Computed values

Within r2SCAN+U, quasi-harmonic to first order, at constant pressure, with the electrons' part, if any, Nd7Mn9O28 (Pm) is found to have a Cp(300 K) from r2SCAN+U of 849 J/(mol K).
the magnesium nickel oxide MgNiO₂ (R3̄m) was studied in r2SCAN+U, quasi-harmonic to first order, at constant pressure, with the electrons' part, if any, where its Cp(300 K) from r2SCAN+U equals 78.4 J/(mol K).
crednerite (MnCuO₂) was studied in r2SCAN+U, quasi-harmonic to first order, at constant pressure, with the electrons' part, if any, where its Cp(300 K) from r2SCAN+U equals 78.4 J/(mol K).
Within r2SCAN+U, quasi-harmonic to first order, at constant pressure, with the electrons' part, if any, the lithium vanadium oxide Li₂VO₃ (C2/m) is found to have a Cp(300 K) from r2SCAN+U of 115.2 J/(mol K).